Simulation summary

BiNbO4 (bismuth niobate) in #13 by HSE06 → heat of formation -2.12 eV atom⁻¹
HfCu2Te2Se in #12 by r²SCAN → ⟨ħω_LO⟩ 19 meV
YVSe4 in P-1 by r²SCAN+rVV10 → heat of formation -1.24 eV atom⁻¹
BaSe3 in C2/m by rev-vdW-DF2 → minimum optical phonon frequency ω_min at the Γ point (imaginary modes negative) -149.0 cm⁻¹
SiGe3O8 in P-4, +2.4% biaxial strain in the (001) plane by HSE06 → calculated minimum vertical band gap 6.167 eV, E(ε) − E(0) 2.434 meV atom⁻¹, avg. in-plane stress (+ = tension) 1.013 GPa
Pr2(HPO3)3·H2O in #14, vacancy on the H sublattice, 4e (0.14, 0.75, 0.33) by r²SCAN with HSE06 band edges → zero-phonon line energy E_ZPL for capture of a hole by the defect with charge -1 3.95 eV, E_rel (h⁺ capture at q = -1) 1.50 eV, ⟨ħω⟩ (h⁺ capture, initial q = -1) 85 meV, lower limit of the Huang-Rhys parameter for hole capture at q = -1 17.5, classical barrier height Eb for nonradiative h⁺ capture at q = -1 1.00 eV, photoluminescence peak energy for radiative recombination of a valence-band hole with the defect in charge state -1 2.45 eV
CuLiH in #123, in the unit cell of LiPdH by PBEsol → calculated band gap 0.00 eV
GaSb (110)/ferroelectric orthorhombic HfO2 (110) by r²SCAN+rVV10 → work of separation 0.67 J/m^2, minimum distance across the interface d_min 1.85 Å, interface dipole barrier 1.91 eV